- BaN10Si7 in Pc, Si-site Al, site 2a at 0.11 0.38 0.36: r2SCAN with HSE06 band edges (remark: further charges may be stable) (0/-1) acceptor level above the valence band 1.25 eV, (0/-1) acceptor level below the conduction band 4.02 eV